DFT results

PET-OMat-S (machine-learned potential) run on In2B3N3P2 (Cm) finished: unit-cell volume (Z = 2) = 238.0 Å³
MACE-MPA-0 (machine-learned potential) run on Zr2PbO2 (I4/mmm) finished: unit cell volume (10 atoms) = 162.2 Å³
r²SCAN run on Ag₅Ca₆Rh (Cmmm) finished: volume of the unit cell (24 atoms) = 575.0 Å³
PET-OMat-S (machine-learned potential) run on Al₂GaP₃ (P3̄m1) finished: volume of the conventional unit cell = 199.1 Å³, number of formula units Z = 2
r²SCAN run on Na₃₂O₁₅Pd (Im3̄m) finished: unit cell volume = 1390 Å³, number of atoms in the cell = 96
LDA run on Co₂Fe₂Pt (I4mm) finished: volume of the conventional unit cell (10 atoms) = 114.3 Å³
LDA run on Pb₂S₂SeSn (P3̄m1) finished: cell volume (Z = 1) = 150.8 Å³
r²SCAN run on InPd₂Zr (Fm3̄m) finished: unit-cell volume (Z = 4) = 285.0 Å³
r²SCAN+rVV10 run on I₆Rb₂Si (P4/mnc) finished: volume of the unit cell (Z = 2) = 698.6 Å³, volume per atom = 38.81 Å³
r²SCAN+rVV10 run on WPt4SSe9 (P3m1) finished: conventional cell volume (15 atoms) = 322.9 Å³, volume per atom = 21.52 Å³
r²SCAN run on TiW7 (Im-3m) finished: unit cell volume (Z = 2) = 253.1 Å³, volume per atom = 15.82 Å³
r²SCAN run on Cr₄O₂SSe (Pm) finished: unit cell volume (8 atoms) = 118.1 Å³
PET-OMAD-S (machine-learned potential) run on Hf₂MoRu (P4/mmm) finished: unit cell volume (Z = 1) = 68.27 Å³
r²SCAN+SOC run on MoN₂Ta (P6̄) finished: unit cell volume (12 atoms) = 133.4 Å³
LDA run on Al₂AsInP₂ (P3m1) finished: unit-cell volume = 134.5 Å³, number of atoms in the cell = 6
r²SCAN run on AgAuH₆Rb₂ (I4/mmm) finished: unit cell volume = 321.7 Å³, number of atoms in the cell = 20
AM05 run on CuGa₃P₂Se₂ (P4̄m2) finished: unit-cell volume = 167.1 Å³, number of formula units Z = 1, volume per atom = 20.88 Å³
r²SCAN run on H₃N₇O₂Si₇ (P1) finished: cell volume V (19 atoms) = 242.8 Å³
PBE run on Mn6Hg2CN (P4/mmm) finished: unit-cell volume = 131.3 Å³, number of formula units Z = 1, volume per atom = 13.13 Å³
PBE run on Cs₃KS₄Si (R3m) finished: unit cell volume (hexagonal axes, Z = 3) = 979.6 Å³
PBE+D3(BJ) run on ReS₄Ti (P3̄m1) finished: unit cell volume (12 atoms) = 212.9 Å³, volume per atom = 17.74 Å³
PET-OMat-S+D3(BJ) (machine-learned potential) run on Hf₄InNi₄Sb₂Tl (I4̄) finished: volume of the conventional unit cell = 443.4 Å³, number of formula units Z = 2
PBEsol run on VTaCN (P-6m2) finished: unit cell volume = 45.55 Å³, number of atoms in the cell = 4
r²SCAN run on GaPdSrZn (Cm) finished: unit cell volume (8 atoms) = 182.3 Å³, volume per atom = 22.78 Å³